Computed values

Task: estimate the DFT (PBE) result for the strontium zirconium manganese oxide Sr2ZrMnO6 (P4/mmm, #123) (remark: not the ground state).
Answer: conventional cell volume (Z = 1) 128.1 Å³

Q: What does PET-OMAD-S+D3(BJ) (machine-learned potential) give for C3I6 (P-1, #2)?
A: The unit cell volume is 491.9 Å³ and the number of atoms in the cell is 18.

Q: What does hybrid DFT (HSE06) give for the gallium aluminum oxide Ga4Al2O9 (C2/m, #12)?
A: The unit-cell volume is 607.8 Å³ and the number of atoms in the cell is 60.

Task: estimate the DFT (PBE) result for the tungsten nitride WN (P6_3/mmc, #194).
Answer: cell volume V 40.97 Å³, number of formula units Z 2 and volume per atom 10.24 Å³